Computed values

formula & symmetry & functional & remark & result \\
\hline
Zn2Al2S5 & P21, no. 4 & r2SCAN & - & ε_∞ 4.84; ε_0 − ε_∞ 2.76; index of refraction 2.20; birefringence 0.021; reflectivity below the band gap 0.141; electronic contribution to the polarizability 25.1 Å³ per formula unit \\
Rb2KMoF6 & Fm-3m, no. 225 & HSE06 & - & ε_∞ 2.07; index of refraction 1.44; birefringence 0.000; reflectivity below the band gap 0.032; electronic contribution to the polarizability 11.8 Å³ per formula unit \\
LuBiO3 & C2/c, no. 15 & HSE06 & - & ε_∞ 4.38; index of refraction 2.09; birefringence 0.094; reflectivity below the band gap 0.125; electronic contribution to the polarizability 9.80 Å³ per formula unit \\
Ba3MgTiWO9 & P63mc & HSE06 & - & ε_∞ 3.96; index of refraction 1.99; birefringence 0.007; reflectivity below the band gap 0.110; electronic contribution to the polarizability 24.5 Å³ per formula unit \\
Al2MoO6 & P42/mnm, no. 136 & HSE06 & - & ε_∞ 4.82; index of refraction 2.20; birefringence 0.129; reflectivity below the band gap 0.140; electronic contribution to the polarizability 11.5 Å³ per formula unit \\
YBi2NiO6 & R3, no. 146 & HSE06 & - & ε_∞ 6.46; index of refraction 2.54; birefringence 0.101; reflectivity below the band gap 0.189; electronic contribution to the polarizability 21.5 Å³ per formula unit \\
TiTaO4 & Cmm2, no. 35 & r2SCAN+U and HSE06 & has imaginary modes & ε_∞ 5.26; index of refraction 2.29; birefringence 0.226; reflectivity below the band gap 0.154; electronic contribution to the polarizability 9.60 Å³ per formula unit; largest ω_LO among the polar modes 849 cm⁻¹ \\
Gd(OH)3 & P63/m, no. 176 & r2SCAN and HSE06 & - & ε_∞ 3.08; index of refraction 1.75; birefringence 0.053; reflectivity below the band gap 0.075; electronic contribution to the polarizability 6.13 Å³ per formula unit; largest ω_LO among the polar modes 3802 cm⁻¹ \\